Simulation summary

[MACE-MPA-0 (machine-learned potential)] LaTlS2 [R-3m, No. 166]: lowest optical phonon at the zone centre (negative if imaginary) = 38.19 cm⁻¹
[DFT (r2SCAN)] LiCd3 [P63/mmc, No. 194]: phonon-limited resistivity at 300 K along the best direction = 7.36 μΩ cm
[HSE06 + SOC] Mg0.125Cd0.0625Zn0.8125O/Mg0.0625Zn0.9375O on Mg0.0625Zn0.9375O(0001) (remark: this method failed a lab check: barrier for holes): hole barrier from the first layer into the second = -0.013 eV
[HSE06+D3(BJ)] InGa3TeSe3 [P1, No. 1], S-for-Se substitution (site 6 of 6), 1 of 12 replaced: computed widest gap near the Fermi level = 0.971 eV, computed gap between filled and empty levels = 0.971 eV
[DFT (r2SCAN)] LaBi2O4Br [P4/mmm]: electron mass (in the ab plane) = 0.23 m_e, electron mass (along c) = 0.62 m_e
[r2SCAN + SOC] VFe4Ga3 [Fmmm, No. 69]: orbital moments (spins along c, Fe) = 0.049 μB
[DFT (r2SCAN)] Er2O2Te [I4/mmm, No. 139]: bulk modulus = 92 GPa
[DFT (PBEsol)] In7AlSb8 [Pmm2, No. 25], under uniaxial strain of -4.5% in the [001] direction: uniaxial stress, positive in tension = -3.592 GPa
[DFT (r2SCAN)] Ba15Lu15ScIr4O45 [P1, No. 1]: net magnetic moment = 0.0 μB/atom
[DFT (LDA)] ScGe2 [Cmcm, No. 63]: formation energy = -0.7 eV/atom
[r2SCAN+U] BaCo2(PO4)2·H2O [C2]: lowest optical vibration at Γ = -183 cm⁻¹
[r2SCAN + SOC] BaSr2Sb2 [P-3m1, No. 164] (remark: The undoped crystal's own electrons and holes change the coefficient by 10 μV/K or more up to 10¹⁸ per cm³ at 900 K, and the second set's often at heavier doping and lower temperature too. Those values hang on the gap, and on giving electrons and holes the same relaxation time. r2SCAN usually makes a gap too narrow. HSE06 gives these bands a gap of 1.58 eV): undoped Seebeck coefficient (900 K) = -372 μV/K
[DFT (r2SCAN)] AuSb2 [Pa-3]: colour CIELAB (L*) = 83, colour CIELAB (a*) = 1, colour CIELAB (b*) = -2, colour CIELAB (C*) = 2
[r2SCAN+rVV10] P63/mmc Ti2AlN(0001) on P-3m1 CaZn2As2(0001): shortest distance across = 2.57 Å, interface dipole = 1.01 eV
[vdW-DF-cx] Cs2LiBiCl6 [Fm-3m, No. 225]: Poisson's ratio (Hill average) = 0.255, longitudinal speed of sound in a polycrystal = 3.250 km/s, transverse speed of sound in a polycrystal = 1.863 km/s, elastic Debye temperature = 199.5 K
[r2SCAN with HSE06 band edges] InGa3O6 [Cm, No. 8], Mg-for-Ga substitution, 2a site at x = 0.49, y = 0, z = 0.52, growth conditions giving the lowest defect formation energy (remark: The perfect crystal gains by a distortion that a defect or a carrier set off in another calculation, so it is probably unstable at 0 K, and these numbers are for the undistorted form): formation energy with Fermi level at valence band top (charge +2) = 1.27 eV, formation energy with Fermi level at valence band top (charge 0) = 1.37 eV, formation energy with Fermi level at valence band top (charge -1) = 2.91 eV